GaAlAs₂ (P3m1) was studied in PBEsol, where its cell volume V equals 91.26 Å³ and its number of atoms in the cell equals 4.
Within r2SCAN, Ni2Rh3Pt (C2/m) is found to have a unit cell volume of 316.3 Å³, a number of atoms in the cell of 24 and a volume per atom of 13.18 Å³.
Within LDA, BiScO₃ (R3m) is found to have a volume of the conventional unit cell (hexagonal axes, Z = 3) of 207.2 Å³.
TiPtCu₂ (Pnma) was studied in r2SCAN, where its unit cell volume (16 atoms) equals 215.7 Å³.
Ta4AsTe5 (C2/m) was studied in r²SCAN+rVV10, where its cell volume (Z = 4) equals 1025 Å³.
Within LDA, Se (C2/m) is found to have a unit cell volume of 134.8 Å³ and a number of atoms in the cell of 6.
InGa₇Se₆S₂ (P3m1) was studied in MACE-MPA-0+D3(BJ) (machine-learned potential), where its cell volume equals 393.4 Å³ and its number of formula units Z equals 1.
Li2SiO3 (Cmc21) was studied in r2SCAN, where its conventional cell volume equals 234.0 Å³ and its number of formula units Z equals 4.